Task: estimate the r²SCAN+U result for CrAsO3 in Pnma (remark: the magnetic order is undecided).
Answer: largest atomic moment 2.51 μB, magnetisation 0.66 T and lead of parallel spins over the best other order 0.0 meV per magnetic atom